Calculated properties

r2SCAN+rVV10 run on ordered IrAs0.5P1.5 (space group P21) finished: formation energy = -0.76 eV/atom
SCAN run on ordered PbGe0.5Si2.5 (space group P3m1) finished: calculated band gap = 0.00 eV
DFT-r2SCAN run on TiSi2-type Ge2Ti, neutral V_Ge, Ge-rich conditions finished: unrelaxed formation energy = 1.84 eV, change of net moment = 0.0 μB
DFT-r2SCAN run on H2PoZr (space group R3m) finished: energy above hull = 6 meV/atom, cohesive energy = 3.65 eV/atom, density = 8.30 g/cm³, formation energy with spin-orbit coupling = -0.476 eV/atom
DFT-r2SCAN run on BaS16Ti12 (space group Cm) finished: field gradient Vzz (Ba) = 12.4 ×10²¹ V/m², field gradient's asymmetry (Ba) = 0.01, quadrupole coupling size (Ba) = 70.6 MHz, highest NQR line (Ba) = 35.3 MHz
r2SCAN+rVV10 run on Cl4F2HfRb2 (space group C2/m) finished: hole mass (along b) = 1.8 m_e, hole mass (at 3° from the normal to the bc plane) = 3.6 m_e, hole mass (at 3° from c) = 9.2 m_e
r2SCAN+rVV10 run on Sr5BiP2 (space group I4/mcm) finished: mean Bader charge (Sr) = 1.31 e, mean Bader charge (Bi) = -2.08 e, mean Bader charge (P) = -2.05 e
DFT-r2SCAN run on AsO8Sc2V (space group I-4m2) (remark: signs depend on the cell's orientation) finished: ions' part of the Pockels coefficient (r13) = -2.15 pm/V, ions' part of the Pockels coefficient (r51) = 0.57 pm/V
DFT-r2SCAN run on CuMg3Pd2 (space group P4/mmm) finished: quadrupole coupling size (Cu) = 0.378 MHz, highest NQR line (Cu) = 0.189 MHz
DFT-r2SCAN run on Ba2Ag2Au3 (space group Cmcm) finished: unscreened plasma energy of free electrons = 2.91 eV, least unscreened plasma energy over polarisations = 2.52 eV, lowest plasmon = 7.12 eV, plasmonic quality −ε1/ε2 at 633 nm = 0.35, sunlight absorbed by an opaque piece = 44 %, daylight through a 10 nm film = 37 %
vdW-DF3-opt2 run on Cu3Si2 (space group R-3m), neutral V_Si, 35-site supercell, μ_Si at the Si-rich limit (remark: doubtful: it includes the strain energy of another functional's geometry) finished: formation energy = -0.01 eV
r2SCAN+rVV10 run on CaSn2F6 (space group P-1) finished: nearest neighbours (Sn–F) = 2.06 Å, nearest neighbours (Ca–F) = 2.29 Å
DFT-PBEsol run on SbScY (space group P4/nmm) finished: density of states within about 0.2 eV of the Fermi level = 0.867 states/eV per atom, shear modulus (Hill average) = 44.68 GPa, Young's modulus (Hill average) = 112.1 GPa, elastic constant C11 = 118.4 GPa, elastic constant C12 = 61.11 GPa, elastic constant C13 = 42.34 GPa
DFT-r2SCAN run on Cu2ScZn9 (space group P6/mmm) finished: formation energy = -0.14 eV/atom
r2SCAN+rVV10 run on AsLaTeY (space group R3m) finished: electrons per atom (filled shells, La 5d) = 2.1, electrons per atom (filled shells, La 4f) = 0.2, band centre from the Fermi level (filled shells, La 4f) = -2.31 eV, electrons per atom (filled shells, Y 4d) = 2.0, electrons per atom (filled shells, As 4s) = 1.5, band centre from the Fermi level (filled shells, As 4s) = -10.96 eV
DFT-HSE06 run on IrLu (space group P63/mmc), [0001] axis strained uniaxially by -2.4% (remark: doubtful) finished: energy relative to the unstrained cell = 3.971 meV/atom
DD-RSH-CAM run on ZnSc2O4 (space group Fd-3m), Li on Zn's site finished: transition level above valence band (+1/0) = 1.25 eV, transition level below conduction band (+1/0) = 5.16 eV, transition level above valence band (0/-1) = 1.41 eV, transition level below conduction band (0/-1) = 5.00 eV
r2SCAN+rVV10 run on AlH2P3O10·2H2O (space group P2/c), (100) surface, ending in H over half a plane of O, H, H, half a plane of O and P, from the bulk band edges finished: surface electron affinity = 0.53 eV
DFT-r2SCAN run on MoCuAl2 (space group P4/mmm), +2.4% biaxial strain in the (100) plane finished: density of states within about 0.2 eV of the Fermi level = 0.604 states/eV per atom, mean Fermi velocity = 3.640 10⁵ m/s, energy relative to the unstrained cell = 7.489 meV/atom, mean in-plane stress, positive in tension = 3.626 GPa
DFT-r2SCAN run on LaRuSi2 (space group P21/m) finished: phonon energy below which half of the resistivity at 77 K lies = 14 meV
DFT-r2SCAN run on Ga2Ge3La3 (space group Cmcm) finished: resistivity times mean free path along worst axis = 37.0 ×10⁻¹⁶ Ω m²
r2SCAN+rVV10 run on AsBiSr3 (space group Pmmn) finished: shear modulus = 21.5 GPa, Young's modulus = 53.5 GPa, Poisson ratio = 0.24, density = 5.06 g/cm³, hydrostatic bulk modulus = 34.3 GPa, universal anisotropy index = 0.31
DFT-r2SCAN run on Ca2NiRhSn4 (space group Amm2) finished: nearest neighbours (Ni–Sn) = 2.66 Å, nearest neighbours (Rh–Sn) = 2.73 Å, nearest neighbours (Ca–Ni) = 3.01 Å, nearest neighbours (Ca–Rh) = 3.02 Å
PBE0-1/3 run on La7O12Y (space group Pm), external pressure of 12 GPa finished: calculated band gap = 5.04 eV